First-principles data

optB88-vdW predicts that Co6Ti2ZrSc3 in Cmmm (remark: another spin order may be lower) has a total magnetic moment per formula unit of 3.09 μB.
r²SCAN+rVV10 gives CeKGeS4 in P2_1 a total magnetic moment per formula unit of 1.00 μB.
r²SCAN gives SnAuTh in P-6m2 a total magnetic moment per formula unit of 0.00 μB.
r²SCAN+rVV10 gives CeNaSe2 in R-3m a total magnetic moment per formula unit of 1.0 μB.
r²SCANh gives W7Sr16PoO40 in P1 a total magnetic moment per formula unit of 0.00 μB.
HSE06+D3 gives Mg7HgIn8Se16S4 in P3m1 a total magnetic moment per formula unit of 0.00 μB.
r²SCANh predicts that MnK2OF4 in P4/mmm has a total magnetic moment per formula unit of 0.00 μB.
r²SCAN+rVV10 gives GaAlF6 in Imma a total magnetic moment per formula unit of 0.00 μB.
rev-vdW-DF2 gives Ac2BiI2 in P-3m1 a total magnetic moment per formula unit of 0.00 μB.
r²SCAN+rVV10 gives Bi3Te2S2 in C2/m a total magnetic moment per formula unit of 0.00 μB.
PBE gives BaMo6Se6S2 in R-3 a total magnetic moment per formula unit of 0.00 μB.
r²SCAN predicts that MoAg3 in Fm-3m (remark: not the ground state; doubtful: the cell isn't fully relaxed) has a total magnetic moment per formula unit of 0.13 μB.
r²SCAN+U gives FeCoCl5 in C2/m a total magnetic moment per formula unit of 0.00 μB.
HISS gives V4MgS8 in F-43m a total magnetic moment per formula unit of 6.00 μB.
r²SCAN predicts that KTaB2O6 in Pmc21 has a total magnetic moment per formula unit of 0.00 μB.
PBE gives Co2FeMg in Fm-3m a total magnetic moment per formula unit of 4.83 μB.